Computed values

DFT (r2SCAN) gives In₆SnSr₂ in P3̄m1 a bulk modulus of 41 GPa.

r2SCAN+rVV10 shifted to the HSE06 gap predicts that AgB₂Br₈Cs in P3̄ has an onset of direct absorption at 1 per μm of 5.07 eV, a computed onset above band gap of 0.42 eV, an onset of direct absorption at 10 per μm of 5.58 eV, a direct absorption at 589 nm of 0.00 per μm and an efficiency of an ideal solar cell 0.5 μm thick by direct absorption of 0.0 %.